- Cs$_{2}$TaBiO$_{6}$ (Fm$\bar{3}$m): DFT (r2SCAN) unit-cell volume 599.0 Å³, number of formula units Z 4
- ReCr2O6 (P42/mnm): DFT (r2SCAN) unit-cell volume 183.8 Å³, number of formula units Z 2
- In2Ga2P3As (Cm): DFT (PBEsol) unit-cell volume 371.4 Å³, number of atoms in the cell 16
- Cs$_{2}$RuBrCl$_{5}$ (I4mm): DFT (PBEsol) unit-cell volume 531.2 Å³, number of formula units Z 2, volume per atom 29.51 Å³
- Hg2Mg3S4Se (R3m): DFT (PBEsol) unit-cell volume (hexagonal axes) 732.1 Å³, number of formula units Z 3
- Bi$_{3}$SbSe$_{3}$Te$_{3}$ (Cm): r2SCAN+D3(BJ) unit-cell volume 630.4 Å³, number of atoms in the cell 20
- FeCo$_{2}$S$_{4}$ (C2/m): hybrid DFT (HSE06) (remark: doubtful: the cell isn't fully relaxed) unit-cell volume (Z = 2) 217.7 Å³
- BiGeTaO$_{6}$ (P312): r2SCAN+rVV10 unit-cell volume (9 atoms) 113.4 Å³, volume per atom 12.60 Å³
- Y$_{5}$Ru$_{2}$Rh$_{2}$ (I4/mmm): r2SCAN+rVV10 unit-cell volume (18 atoms) 382.7 Å³, volume per atom 21.26 Å³
- UCu$_{5}$Al$_{7}$ (Imm2): DFT (r2SCAN) unit-cell volume 383.5 Å³, number of atoms in the cell 26
- CoNi$_{4}$Ag$_{3}$ (Cmmm): DFT (r2SCAN) unit-cell volume 209.7 Å³, number of formula units Z 2, volume per atom 13.10 Å³
- TiNbSi$_{2}$As$_{2}$ (P4mm): DFT (PBEsol) unit-cell volume 93.46 Å³, number of atoms in the cell 6
- Si4GeCSn2 (Cm): TPSS unit-cell volume 338.6 Å³, number of formula units Z 2, volume per atom 21.17 Å³
- Si$_{3}$BN$_{5}$ (R$\bar{3}$): DFT (r2SCAN) unit-cell volume (hexagonal axes, 162 atoms) 1630 Å³
- GaScO$_{3}$ (Cm): PET-OMAD-S (machine-learned potential) unit-cell volume 222.8 Å³, number of atoms in the cell 20, volume per atom 11.14 Å³
- CsCl3 (Pnma): r2SCAN+rVV10 unit-cell volume (16 atoms) 522.2 Å³, volume per atom 32.64 Å³
- CdMgZnSSe2 (Cc): r2SCAN+D4 unit-cell volume (Z = 4) 585.8 Å³
- Pd2Si (P-62m): DFT (r2SCAN) unit-cell volume (9 atoms) 127.0 Å³
- Hf$_{3}$W$_{2}$ (R$\bar{3}$m): DFT (LDA) unit-cell volume (hexagonal axes, 15 atoms) 274.0 Å³
- SrSiS3 (Pm-3m): hybrid DFT (HSE06) unit-cell volume 99.41 Å³, number of atoms in the cell 5
- NbWS$_{2}$Se$_{2}$ (P$\bar{3}$m1): GFN1-xTB (tight binding) (remark: doubtful: it relaxed to a cell whose proportions differ from the given one's by over 8%) unit-cell volume 207.9 Å³, number of formula units Z 2
- CaHfNi$_{4}$Si$_{4}$ (C2/m): PET-OMat-S (machine-learned potential) unit-cell volume (Z = 2) 287.1 Å³
- Ge(SeO4)2 (P-3): r2SCAN+D4 unit-cell volume (11 atoms) 138.7 Å³
- Cs3Cl2Br (P-3m1): DFT (r2SCAN) unit-cell volume (Z = 1) 269.3 Å³